| crystal | symmetry | case | method | result | experiment |
|---|---|---|---|---|---|
| Cl6MgZn2 | C2/m | - | HSE06+BSE | binding energy of the lowest direct exciton 1.365 eV; energy of the lowest bright exciton 5.343 eV; refractive index at 589 nm with excitons 1.933 | - |
| LiAgPb2Cl6 | R3 | - | HSE06+BSE | binding energy of the lowest direct exciton 0.994 eV; energy of the lowest bright exciton 3.742 eV; refractive index at 589 nm with excitons 2.158 | - |
| FH4Na5 | R-3m | (0001) plane strained biaxially by +1% | HSE06+BSE | binding energy of the lowest direct exciton 0.977 eV; energy of the lowest bright exciton 4.681 eV; refractive index at 589 nm with excitons 1.915 | - |
| B3 BeS | - | - | HSE06+BSE | binding energy of the lowest direct exciton 0.369 eV; energy of the lowest bright exciton 6.369 eV; refractive index at 589 nm with excitons 2.497 | - |
| C4H5F3O3 | P-1 | - | HSE06+BSE | binding energy of the lowest direct exciton 4.281 eV; refractive index at 589 nm with excitons 1.552 | - |
| anatase-type O2Zr | - | (110) plane strained biaxially by +2.4% | HSE06+BSE | binding energy of the lowest direct exciton 0.541 eV; energy of the lowest bright exciton 5.139 eV; refractive index at 589 nm with excitons 2.155 | unstrained O2Zr (phase not stated): refractive index = 2.19 |
| CMgN2 | R-3m | under biaxial strain of -1.5% in the (11-20) plane, other dimensions fixed | HSE06+BSE | binding energy of the lowest direct exciton 1.296 eV; refractive index at 589 nm with excitons 1.943 | - |
| BiCl3 | Pmmn | - | HSE06+BSE | binding energy of the lowest direct exciton 0.757 eV; energy of the lowest bright exciton 3.778 eV; onset of strong absorption (10 per μm) 3.825 eV; reflectance at 589 nm 15.85 %; refractive index at 589 nm 2.323 | - |